r2SCAN meta-GGA run on YScSe₃ [Cmcm] finished: elastic constant C44 = 10.5 GPa, elastic constant C55 = 34.5 GPa, elastic constant C66 = 51.4 GPa
r2SCAN meta-GGA run on Ti5MoCo4 [P4/mmm], +0.75% biaxial strain in the (110) plane finished: lowest optical-branch frequency at the BZ center (negative for an imaginary mode) = 60.09 cm⁻¹
r2SCAN+rVV10 run on C₂₂H₁₃IO₂ [P-1] finished: per-atom electron population of the occupied C(2p) states = 2.7, barycentre of the filled part of the C 2p band referenced to the valence band edge E_v = -4.90 eV, per-atom electron population of the occupied H(1s) states = 0.7, barycentre of the filled part of the H 1s band referenced to the valence band edge E_v = -5.87 eV, per-atom electron population of the occupied O(2p) states = 4.4, barycentre of the filled part of the O 2p band referenced to the valence band edge E_v = -4.33 eV
r2SCAN+U run on Sr₂CoMoO₆ [C2/m] finished: valence-band separation E_v1 − E_v2 within the VBM spin channel = 0.05 eV